Calculated properties

crystal, symmetry, case, theory, result
Ir2 Mo5 V1 Zr4, #38, "+1.2% shear, axes [100] and [001]", MACE-MPA-0 (machine-learned potential), ΔE vs. the undeformed cell 0.454 meV atom⁻¹; shear component of the stress tensor 0.688 GPa
CuBC4N4, P-43m, -2.4% biaxial strain in the (001) plane, r2SCAN, ΔE vs. the undeformed cell 1.361 meV atom⁻¹; mean biaxial stress (tension positive) -0.570 GPa
kawazulite (Bi2Te2Se), -, "+3.6% shear, axes [11-20] and [1-100]", rVV10, ΔE vs. the undeformed cell 3.592 meV atom⁻¹; shear component of the stress tensor 0.935 GPa
chalcopyrite CuBSe2, -, -4.5% uniaxial strain parallel to [001], r2SCAN, ΔE vs. the undeformed cell 8.971 meV atom⁻¹; applied uniaxial stress (σ > 0 for tension) -3.516 GPa
zincblende mercuric selenide, #216, "+2% biaxial strain in (110), no Poisson relaxation", BEEF-vdW, ΔE vs. the undeformed cell 6.205 meV atom⁻¹; mean biaxial stress (tension positive) 1.506 GPa
Al3 Rh1 S6, #148, "+1.6% [0001] uniaxial strain, lateral dimensions fixed", r2SCAN, ΔE vs. the undeformed cell 1.873 meV atom⁻¹; applied uniaxial stress (σ > 0 for tension) 2.142 GPa
Sn1 Ti6 Zn1, #123, -1% uniaxial strain parallel to [001], MACE-MPA-0 (machine-learned potential), ΔE vs. the undeformed cell 0.206 meV atom⁻¹; applied uniaxial stress (σ > 0 for tension) -0.383 GPa
CH3N3O2S, #2, +3% uniaxial strain parallel to [001], r2SCAN+D3(BJ), ΔE vs. the undeformed cell 0.100 meV atom⁻¹; applied uniaxial stress (σ > 0 for tension) 0.149 GPa
stannite-type CCdTS, -, "+2.4% [001] uniaxial strain, lateral dimensions fixed", PBEsol, ΔE vs. the undeformed cell 3.410 meV atom⁻¹; applied uniaxial stress (σ > 0 for tension) 2.172 GPa
O4 Si1 Sn1, #82, "-3.6% [100] uniaxial strain, lateral dimensions fixed", N12, ΔE vs. the undeformed cell 4.563 meV atom⁻¹; applied uniaxial stress (σ > 0 for tension) -1.757 GPa
Bi2 S2 Te1, #12, -0.75% uniaxial strain parallel to [100], rev-vdW-DF2, ΔE vs. the undeformed cell 0.274 meV atom⁻¹; applied uniaxial stress (σ > 0 for tension) -0.406 GPa
Ba1 Be1 Ca1 Sb2, #36, (100) in-plane biaxial strain of -0.8%, PET-OMat-S (machine-learned potential), ΔE vs. the undeformed cell 0.939 meV atom⁻¹; mean biaxial stress (tension positive) -0.604 GPa